Computed values

MgNH [P6/m], Si on N's site, site 6k at 0.08 0.35 0.5, in equilibrium with the phases into which the crystal would decompose / r2SCAN with HSE06 band edges (remark: further charges may be stable) / formation energy with Fermi level at valence band top (charge +3): 0.52 eV / formation energy with Fermi level at valence band top (charge +2): 2.32 eV / formation energy with Fermi level at valence band top (charge +1): 3.96 eV / formation energy with Fermi level at valence band top (charge 0): 5.84 eV / formation energy with Fermi level at valence band top (charge -1): 8.70 eV
NiTi3V2(PO4)6 [#146] / r2SCAN+U / mean on site force constant (Ni): 222 N/m / mean on site force constant (Ti): 404 N/m / mean on site force constant (V): 179 N/m / mean on site force constant (P): 988 N/m / mean on site force constant (O): 354 N/m
CsAu [Pm-3m] / r2SCAN+rVV10 / density: 7.45 g/cm³ / cohesive energy: 2.61 eV/atom [measured: density = 7.065 g/cm³ (CsCl type)]
La2SiBC [P21/m] / DFT (r2SCAN) / colour CIELAB (L*): 68 / colour CIELAB (a*): 2 / colour CIELAB (b*): 3 / colour CIELAB (C*): 4
Ba2RuPtGa6 [R-3m] / DFT (r2SCAN) / shear modulus: 38.1 GPa / Young's modulus: 98.4 GPa / Poisson ratio: 0.29 / density: 7.37 g/cm³ / hydrostatic bulk modulus: 78.4 GPa / universal anisotropy index: 1.3
Ti3FeCo2 [#123] / r2SCAN + SOC / magnetic anisotropy constant: -0.041 MJ/m³ / magnetic anisotropy energy: -0.0068 meV per magnetic atom / spin magnetisation: 0.27 T
LiCeO2 [#14] / r2SCAN+U / elastic constant (C46): 3.6 GPa
InGaAlBAs3N [#1] / PET-MAD-S 1.6 (machine-learned potential) / bulk modulus: 93 GPa
FeIr2Rh [#119] / hybrid DFT (HSE06) / lowest optical phonon at the zone centre (negative if imaginary): 137.1 cm⁻¹
L12 MnPt3 / DFT (LDA) / lowest optical phonon at the zone centre (negative if imaginary): 126.3 cm⁻¹
CaYGa [#194] / DFT (r2SCAN) / volume: 26 Å³ per atom
CH3NH3AsO2·H2O [#4] / r2SCAN+rVV10 / electrons per atom (filled shells, C 2p): 3.1 / band centre from the valence band top (filled shells, C 2p): -5.24 eV / electrons per atom (filled shells, H 1s): 0.5 / band centre from the valence band top (filled shells, H 1s): -6.17 eV / electrons per atom (filled shells, As 4s): 1.3 / band centre from the valence band top (filled shells, As 4s): -6.99 eV
SnGe3Te4 [#160], hole carriers / HSE06 + SOC / highest power factor over relaxation time (300 K): 11 ×10¹⁰ W/(m K² s) / highest power factor over relaxation time (600 K): 35 ×10¹⁰ W/(m K² s) / highest power factor over relaxation time (900 K): 57 ×10¹⁰ W/(m K² s)
Ga2Te3 [Cc], at 600 K / r2SCAN+rVV10 / lattice thermal conductivity within one 100 nm grain (a): 1.2 W/(m K) / lattice thermal conductivity within one 100 nm grain (b): 0.90 W/(m K) / lattice thermal conductivity within one 100 nm grain (c): 1.3 W/(m K)
BaIr6In12 [R-3m] / DFT (r2SCAN) / states at the Fermi level: 0.35 per eV per atom
Ta2RhIrSn2 [#6] / DFT (r2SCAN) / energy of formation: -0.6 eV per atom
barium copper sulfur fluoride [#129], free carriers (electrons) / HSE06 + SOC / highest power factor over relaxation time (300 K): 4.0 ×10¹⁰ W/(m K² s) / highest power factor over relaxation time (600 K): 11 ×10¹⁰ W/(m K² s) / highest power factor over relaxation time (900 K): 22 ×10¹⁰ W/(m K² s)
Y2CO [#15] / DFT (r2SCAN) / colour CIELAB (L*): 59 / colour CIELAB (a*): 1 / colour CIELAB (b*): 2 / colour CIELAB (C*): 2
ScInTe3 [#11] / DFT-PBEsol / energy of formation: -0.7 eV per atom
BaYbCdSbP [#36] / r2SCAN+rVV10 / interband ε2 (0.5 eV): 7.4 / interband ε2 (0.75 eV): 6.6 / interband ε2 (1 eV): 4.5 / interband ε2 (1.25 eV): 2.8 / interband ε2 (1.5 eV): 3.3 / interband ε2 (2 eV): 5.2
PZT 75/25 [#8] / DFT (r2SCAN) (remark: signs depend on the cell's orientation) / Pockels coefficient (r31): 2.52 pm/V / Pockels coefficient (r51): -1.98 pm/V / Pockels coefficient (r13): 1.23 pm/V / Pockels coefficient (r21): 0.93 pm/V
half-Heusler TaCoSn, V_Sn center, in the growth that favours it most / r2SCAN with HSE06 band edges / formation energy with Fermi level in mid gap: 5.04 eV
lanthanum copper oxytelluride [#129] / r2SCAN+D4 / static permittivity: 19
Ba5WN5 [#12] / r2SCAN+rVV10 / bulk modulus: 35 GPa